First-principles data

Crystal	Symmetry	Functional	Result
Cu1 Sc1 Zr1	C2/m	r²SCAN	field gradient Vzz (Sc) -0.92 ×10²¹ V/m²; field gradient's asymmetry (Sc) 0.69; quadrupole coupling size (Sc) 4.91 MHz; highest NQR line (Sc) 0.999 MHz; field gradient Vzz (Zr) 3.16 ×10²¹ V/m²; field gradient's asymmetry (Zr) 0.12
F2 Mg1 Mn1 O8 P2 V1	P1	r2SCAN+U	field gradient Vzz (Mg) -1.29 ×10²¹ V/m²; field gradient's asymmetry (Mg) 0.25; quadrupole coupling size (Mg) 6.22 MHz; highest NQR line (Mg) 1.84 MHz; field gradient Vzz (Mn) 4.94 ×10²¹ V/m²; field gradient's asymmetry (Mn) 0.56
C1 Mg1 Sc2 Si1	P4/mmm	r²SCAN	field gradient Vzz (Sc) -12.3 ×10²¹ V/m²; field gradient's asymmetry (Sc) 0.09; quadrupole coupling size (Sc) 65.4 MHz; highest NQR line (Sc) 14.0 MHz; field gradient Vzz (Mg) -5.09 ×10²¹ V/m²; field gradient's asymmetry (Mg) 0.00
C30H38N6O2	P-1	r2SCAN+rVV10	field gradient Vzz (O) 17.2 ×10²¹ V/m²; field gradient's asymmetry (O) 0.57; quadrupole coupling size (O) 10.7 MHz; highest NQR line (O) 3.03 MHz
Cs2PdPu3O12	R-3	r2SCAN+U	field gradient Vzz (Cs) 1.93 ×10²¹ V/m²; field gradient's asymmetry (Cs) 0.00; quadrupole coupling size (Cs) 0.160 MHz; highest NQR line (Cs) 0.034 MHz
Ti4CrSi3	I4/mcm	r²SCAN	field gradient Vzz (Ti) -0.44 ×10²¹ V/m²; field gradient's asymmetry (Ti) 0.26; quadrupole coupling size (Ti) 2.63 MHz; highest NQR line (Ti) 0.561 MHz; field gradient Vzz (Cr) -2.25 ×10²¹ V/m²; field gradient's asymmetry (Cr) 0.18
Au1 Ga1 N1 Sr2	P21/m	r²SCAN	field gradient Vzz (Ga) -18.7 ×10²¹ V/m²; field gradient's asymmetry (Ga) 0.41; quadrupole coupling size (Ga) 77.4 MHz; highest NQR line (Ga) 39.8 MHz; field gradient Vzz (N) 0.78 ×10²¹ V/m²; field gradient's asymmetry (N) 0.49
Ca2 Ga1 Mg1 N1	P4/mmm	r²SCAN	field gradient Vzz (Ca) -6.81 ×10²¹ V/m²; quadrupole coupling size (Ca) 6.72 MHz; highest NQR line (Ca) 1.44 MHz; field gradient Vzz (Mg) -5.16 ×10²¹ V/m²; field gradient's asymmetry (Mg) 0.00
Pd1 Rb2 S2	Immm	r2SCAN+rVV10	field gradient Vzz (Rb) 4.73 ×10²¹ V/m²; field gradient's asymmetry (Rb) 0.46; quadrupole coupling size (Rb) 15.3 MHz; highest NQR line (Rb) 7.89 MHz; field gradient Vzz (S) -9.76 ×10²¹ V/m²; field gradient's asymmetry (S) 0.35
Ba1 Tb2 Te4	Pnma	r2SCAN+rVV10	field gradient Vzz (Ba) 1.01 ×10²¹ V/m²; field gradient's asymmetry (Ba) 0.66; quadrupole coupling size (Ba) 5.77 MHz; highest NQR line (Ba) 3.09 MHz
Hf1 In2 O8 Te1	Cmmm	r²SCAN	field gradient Vzz (In) 7.87 ×10²¹ V/m²; field gradient's asymmetry (In) 0.56; quadrupole coupling size (In) 147 MHz; highest NQR line (In) 23.8 MHz; field gradient Vzz (Hf) 50.6 ×10²¹ V/m²; field gradient's asymmetry (Hf) 0.78
Cs4NpS4	I-42m	r2SCAN+rVV10	field gradient Vzz (Cs) 6.38 ×10²¹ V/m²; field gradient's asymmetry (Cs) 0.38; quadrupole coupling size (Cs) 0.529 MHz; highest NQR line (Cs) 0.112 MHz; field gradient Vzz (S) -3.44 ×10²¹ V/m²; field gradient's asymmetry (S) 0.10
Eu1 Ge2 Rh2	I4/mmm	r²SCAN	field gradient Vzz (Ge) 5.39 ×10²¹ V/m²; field gradient's asymmetry (Ge) 0.00; quadrupole coupling size (Ge) 25.5 MHz; highest NQR line (Ge) 4.26 MHz
NaLa(SO4)2·H2O	P3121	r²SCAN	field gradient Vzz (Na) -0.72 ×10²¹ V/m²; field gradient's asymmetry (Na) 0.13; quadrupole coupling size (Na) 1.80 MHz; highest NQR line (Na) 0.904 MHz; field gradient Vzz (La) 4.82 ×10²¹ V/m²; field gradient's asymmetry (La) 0.17
I5 Li1 Rb1 Y1	C2/c	r2SCAN+rVV10	field gradient Vzz (Rb) 3.55 ×10²¹ V/m²; field gradient's asymmetry (Rb) 0.70; quadrupole coupling size (Rb) 11.5 MHz; highest NQR line (Rb) 6.18 MHz; field gradient Vzz (Li) -0.022 ×10²¹ V/m²; field gradient's asymmetry (Li) 0.65
C1 I12 Zr6	R-3	r2SCAN+rVV10	field gradient Vzz (Zr) -2.14 ×10²¹ V/m²; field gradient's asymmetry (Zr) 0.76; quadrupole coupling size (Zr) 9.11 MHz; highest NQR line (Zr) 2.51 MHz; field gradient Vzz (C) 0.01 ×10²¹ V/m²; field gradient's asymmetry (C) 0.00
Ag5 Ga8 Zn1	I-4	r²SCAN	field gradient Vzz (Zn) -0.93 ×10²¹ V/m²; field gradient's asymmetry (Zn) 0.00; quadrupole coupling size (Zn) 2.73 MHz; highest NQR line (Zn) 0.820 MHz
C9H18CoN3OS2	P-1	r2SCAN+rVV10	field gradient Vzz (Co) -6.45 ×10²¹ V/m²; field gradient's asymmetry (Co) 0.41; quadrupole coupling size (Co) 65.5 MHz; highest NQR line (Co) 13.8 MHz; field gradient Vzz (O) -12.8 ×10²¹ V/m²; field gradient's asymmetry (O) 0.29
Pd5 Sn1 Zr1	P4/mmm	r²SCAN	field gradient Vzz (Zr) 0.19 ×10²¹ V/m²; field gradient's asymmetry (Zr) 0.00; quadrupole coupling size (Zr) 0.808 MHz; highest NQR line (Zr) 0.242 MHz; field gradient Vzz (Sn) -3.45 ×10²¹ V/m²; field gradient's asymmetry (Sn) 0.00
Zr5Rh4Cu	P4/mmm	r²SCAN	field gradient Vzz (Cu) 2.69 ×10²¹ V/m²; field gradient's asymmetry (Cu) 0.00; quadrupole coupling size (Cu) 14.3 MHz; highest NQR line (Cu) 7.17 MHz
ZrPd7Sb2	I4/mmm	r²SCAN	field gradient Vzz (Zr) -0.92 ×10²¹ V/m²; field gradient's asymmetry (Zr) 0.00; quadrupole coupling size (Zr) 3.90 MHz; highest NQR line (Zr) 1.17 MHz; field gradient Vzz (Sb) -5.31 ×10²¹ V/m²; field gradient's asymmetry (Sb) 0.00
Co3 Ti1 Zn2	Cmmm	r²SCAN	field gradient Vzz (Ti) -0.71 ×10²¹ V/m²; field gradient's asymmetry (Ti) 0.48; quadrupole coupling size (Ti) 4.26 MHz; highest NQR line (Ti) 0.891 MHz
Ag1 La1 Se2	P-421m	r2SCAN+rVV10	field gradient Vzz (Ag) 6.23 ×10²¹ V/m²; field gradient's asymmetry (Ag) 0.00; field gradient Vzz (La) 3.61 ×10²¹ V/m²; field gradient's asymmetry (La) 0.21; quadrupole coupling size (La) 18.0 MHz; highest NQR line (La) 3.84 MHz
Cs1 Se4 Y1	P4/nbm	r2SCAN+rVV10	field gradient Vzz (Se) 54.7 ×10²¹ V/m²; field gradient's asymmetry (Se) 0.10